{"formula": "SrTaNO2", "sg": "P4mm", "xc": "SevenNet-0+D3(BJ) (machine-learned potential)", "volume of the conventional unit cell (5 atoms) [Å³]": 66.82, "volume per atom [Å³]": 13.36}
{"formula": "AlCuRu", "sg": "P-3m1", "xc": "HSE06", "volume of the conventional unit cell [Å³]": 77.20, "number of atoms in the cell": 6, "volume per atom [Å³]": 12.87}
{"formula": "ScNi3Zn2O8", "sg": "R-3m", "xc": "r2SCAN", "volume of the conventional unit cell (hexagonal axes, Z = 3) [Å³]": 429.7}
{"formula": "TaAg2LiSe4", "sg": "I-4", "xc": "SOGGA", "volume of the conventional unit cell (Z = 2) [Å³]": 397.0}
{"formula": "AlNi14Fe", "sg": "Amm2", "xc": "r2SCAN", "volume of the conventional unit cell (32 atoms) [Å³]": 343.7}
{"formula": "ScGdSb", "sg": "P4/nmm", "xc": "PBEsol", "volume of the conventional unit cell [Å³]": 151.8, "number of atoms in the cell": 6}
{"formula": "FeVB8", "sg": "P2/m", "xc": "PBEsol", "volume of the conventional unit cell (Z = 1) [Å³]": 73.34, "volume per atom [Å³]": 7.334}
{"formula": "Zr6Cr3CuIr2", "sg": "Cmmm", "xc": "r2SCAN+rVV10", "volume of the conventional unit cell [Å³]": 418.0, "number of formula units Z": 2}
{"formula": "V4AlC3 MAX phase", "sg": "P63/mmc", "xc": "PBE", "volume of the conventional unit cell (Z = 2) [Å³]": 168.5}
{"formula": "SnSi6C7", "sg": "R3m", "xc": "PET-OMat-S (machine-learned potential)", "volume of the conventional unit cell (hexagonal axes, Z = 3) [Å³]": 473.5}
{"formula": "Al4LaNaSi4", "sg": "P-3m1", "xc": "PBEsol", "volume of the conventional unit cell (10 atoms) [Å³]": 212.7}
{"formula": "Cu3In3Sn2", "sg": "P4mm", "xc": "PBE", "volume of the conventional unit cell (Z = 1) [Å³]": 166.9}